{"compound": "Li2SrSnO4", "space_group": "I-42m, #121", "method": "r2SCAN meta-GGA", "Sr NQCC (absolute value) [MHz]": 8.67, "highest NQR transition frequency for Sr [MHz]": 1.44, "zz component of the Sn electric-field-gradient tensor in its principal axis system [×10²¹ V/m²]": -0.26, "asymmetry parameter of the electric field gradient at Sn": 0.00, "zz component of the O electric-field-gradient tensor in its principal axis system [×10²¹ V/m²]": 7.99, "asymmetry parameter of the electric field gradient at O": 0.06}
{"compound": "Zr2PdCu2", "space_group": "P4/mbm", "method": "r2SCAN meta-GGA", "Pd NQCC (absolute value) [MHz]": 151, "highest NQR transition frequency for Pd [MHz]": 45.4, "zz component of the Cu electric-field-gradient tensor in its principal axis system [×10²¹ V/m²]": 3.68, "asymmetry parameter of the electric field gradient at Cu": 0.18, "Cu NQCC (absolute value) [MHz]": 19.6, "highest NQR transition frequency for Cu [MHz]": 9.83}
{"compound": "LaMnO3", "space_group": "C2/c", "method": "r2SCAN+U", "Mn NQCC (absolute value) [MHz]": 6.44, "highest NQR transition frequency for Mn [MHz]": 1.71}
{"compound": "RaLa2Cr2TiO9", "space_group": "Cmmm, #65", "method": "r2SCAN+U", "Ti NQCC (absolute value) [MHz]": 9.45, "highest NQR transition frequency for Ti [MHz]": 1.93}